Calculated properties

Ti2CBi (space group Pmmn, no. 59) was studied in r2SCAN+rVV10, where its plasma energy equals 3.29 eV, its root mean square (RMS) electron velocity on the Fermi surface equals 4.57 ×10⁵ m/s, its figure of merit ρ0λ equals 22.2 ×10⁻¹⁶ Ω m², its minimum plasma frequency equals 1.46 eV, its maximum plasma energy ħω_p equals 5.02 eV and its product of resistivity and electron mean free path along the most favourable axis equals 10.4 ×10⁻¹⁶ Ω m².

Ga2Ni4Nd2Ca (space group C2/m, no. 12) was studied in MACE-MPA-0 (machine-learned potential), where its formation energy equals -0.5 eV/atom.

Al2In2N3As (space group Pmm2, no. 25) was studied in HSE03, where its lowest optical phonon frequency at Γ (imaginary shown as negative) equals 70.32 cm^-1.

AgBi3Se5 (space group C2/m) was studied in HSE06, where its theoretical minimum direct energy gap equals 0.82 eV, its theoretical energy gap including spin-orbit interaction equals 0.28 eV and its theoretical smallest direct gap including spin–orbit coupling (SOC) equals 0.30 eV.

La on Hf's site next to La on Hf's site in HfZrO4 (space group Pc) (an ordered alloy) was studied in r2SCAN (remark: La_Hf–La_Hf(-2) can rearrange into a lower defect; La_Hf–La_Hf can rearrange into a lower defect), where its metastable trap level Et − Ev (-2/-1) equals 0.31 eV.

Co3Ru3TiTa (space group P4mm, no. 99) was studied in HSE06, where its theoretical Eg equals 0.0 eV.

Sc5MgAu4 (space group P4/mmm) was studied in r2SCAN, where its ⟨q_Bader⟩(Sc) equals 1.54 e and its ⟨q_Bader⟩(Au) equals -1.85 e.

A neutral tin-on-calcium antisite in Sn2In3CoCa3 (space group P-62m, no. 189) (27-atom cell) was studied in r2SCAN+rVV10, where its density of states within about 0.4 eV of the Fermi energy equals 0.331 states/eV per atom.

Zn4P6N12S (space group I-43m, no. 217) was studied in r2SCAN, where its volume per atom equals 12 A^3/atom.

Within r2SCAN, ZrHfGe2O8 (space group I-4m2, no. 119) is found to have a Miller's delta of 0.001 pm/V.

Zn2Cu2Ca (space group I4/mmm, no. 139) was studied in r2SCAN, where its bulk resistivity times mean free path along the axis where the product is largest equals 13.4 ×10⁻¹⁶ Ω m².

Within PET-OMat-S (machine-learned potential), Mn2CoPt2Fe3 (space group Amm2) is found to have a Hill shear modulus of 56.70 GPa, a Young's modulus (Voigt–Reuss–Hill average) of 151.5 GPa, a Poisson's ratio (Voigt–Reuss–Hill average) of 0.336, a vL (polycrystal) of 4.504 km/s, a polycrystalline transverse sound velocity of 2.239 km/s and a Debye temperature from elastic constants of 315.5 K.

Au2Nb3 (space group I4/mmm, no. 139) was studied in HSEsol, where its density of states within about 0.4 eV of the Fermi energy equals 0.492 states/eV per atom.

lithium niobate-type magnesium titanate (-2% biaxial strain in the (0001) plane) was studied in r2SCAN, where its hole effective mass (harmonic mean over directions) equals 1.824 m₀, its elastic strain energy equals 10.38 meV/atom and its mean in-plane normal stress in the tension-positive convention equals -8.342 GPa.

SbNS2F6 (space group C2/m) (at 2 GPa) was studied in r2SCAN+D3(BJ), where its maximum first-shell bond length around fluorine equals 1.892 Å and its volumetric change equals -8.667 %.

Pb4O8BP (space group P2_1/c, no. 14) was studied in r2SCAN, where its Vzz at the B nucleus equals 2.67 ×10²¹ V/m², its η of the EFG at B equals 0.11, its absolute value of the nuclear quadrupole coupling constant of boron equals 2.62 MHz, its highest B NQR frequency equals 1.31 MHz, its Vzz at the P nucleus equals 0.34 ×10²¹ V/m² and its η of the EFG at P equals 0.76.